Compound; Symmetry; Functional; Density [g/cm³]; Energy above competing phases [meV/atom]; Cohesive energy [eV/atom]
KNa2BN2; I4/mmm, no. 139; r2SCAN+rVV10; 2.29; -37; 3.86